First-principles data

| formula | space group | functional | remark | total magnetic moment per formula unit [μB] |
|---|---|---|---|---|
| Zr2HfSc | R3m | DFT (r2SCAN) | - | 0.6 |
| V2MnCs2O6Cl2 | Cmm2 | r2SCAN+U | - | 0.00 |
| Mo5Ti25N29 | P4 | DFT (r2SCAN) | - | 0.00 |
| HfTmN2 | P4/mmm | DFT (r2SCAN) | 4f moments left out | 0.00 |
| Ga2Os | Fddd | DFT (r2SCAN) | - | 0.00 |
| CrCs4GeBr12 | R-3m | hybrid DFT (HSE06) | another spin order may be lower | 2.00 |
| RuLiO2 | Pnnm | DFT (r2SCAN) | the magnetic order is undecided | 0.17 |
| AgBSeS | Cc | DFT (r2SCAN) | - | 0.00 |
| Ni4EuP2 | P4_2/mnm | PBE+U | another spin order may be lower | 6.97 |
| Au2PtMn | I4/mmm | DFT (r2SCAN) | - | 0.00 |
| Ti10BaS16 | P-1 | DFT (r2SCAN) | - | 0.00 |
| U3CS | P3m1 | DFT (r2SCAN) | the magnetic order is undecided | 0.00 |
| ZnAuGaS3 | Cm | r2SCAN+rVV10 | - | 0.00 |
| tetragonal zirconium oxide | - | r2SCAN+rVV10 | - | 0.00 |
| Cu2BeSnSe4 | I-4 | hybrid DFT (HSE06) | - | 0.00 |
| hafnium diselenide | Pnnm | DFT-PBE | - | 0.00 |